Simulation summary

optB88-vdW run on SrAg4Ge3 [P4/mmm] finished: formation energy from the elements = -0.14 eV/atom
r2SCAN run on Ga₅HfSc₂ [I4mm] finished: bulk modulus K = 96 GPa
r2SCAN run on Ba2Zn [C2/m] finished: bulk modulus K = 12 GPa
r2SCAN run on Ti2NbAlC [P4/mmm] finished: stiffness coefficient c11 = 344 GPa, stiffness coefficient c12 = 88.1 GPa, stiffness coefficient c13 = 92.8 GPa, stiffness coefficient c33 = 344 GPa, stiffness coefficient c44 = 37.9 GPa, stiffness coefficient c66 = 115 GPa
r2SCAN run on WSnCaO₆ [P3̄1c], T = 600 K finished: lattice contribution to the thermal conductivity parallel to a = 3.1 W/mK, lattice contribution to the b-axis thermal conductivity = 3.1 W/mK, phonon thermal conductivity parallel to c = 1.6 W/mK
r2SCAN run on Ir₂SrGeSi [I4mm] finished: G-modulus = 82.2 GPa, elastic modulus = 197 GPa, Poisson's ratio σ = 0.20, volumetric mass density = 10.3 g/cm3, hydrostatic bulk modulus = 98.7 GPa, elastic anisotropy (universal index) = 0.69
r2SCAN run on ReCrV₂ (331) surface [Fm3̄m] finished: work function φ = 4.22 eV
r2SCAN run on V₂ZnMgBaO₈ [Iba2] finished: electron effective mass along [100] = 2.8 m0, conduction-band effective mass along c = 3.0 m0, electron mass parallel to the b-axis = 3.8 m0
r2SCAN run on AlY₂La [Immm] finished: energy above hull (E_hull) = 63 meV per atom, cohesive energy = 4.13 eV/atom, volumetric mass density = 4.72 g/cm3
r2SCAN run on Pu₂NaRb₃O₉ [P3̄m1] finished: net spin moment = 0.00 Bohr magnetons per atom
r2SCAN+rVV10 run on AsHSe₂ [P1̄] finished: electron DOS effective mass = 0.54 m0, effective DOS Nc (T = 300 K) = 9.9e+18 per cm³, energy offset of the second conduction band from the first = 0.23 eV, valence-band hole effective mass = 0.25 m0, density of states effective mass of holes = 0.52 m0, 300 K effective density of valence-band states NV = 9.3e+18 per cm³
r2SCAN run on Bi₃LuO₆ [R3̄] finished: per-atom electron population of the occupied Bi(6p) states = 1.4, bismuth 6p band centre (filled states only, valence band top at zero) = -3.61 eV, per-atom electron population of the occupied O(2p) states = 5.0, oxygen 2p band centre (filled states only, valence band top at zero) = -2.50 eV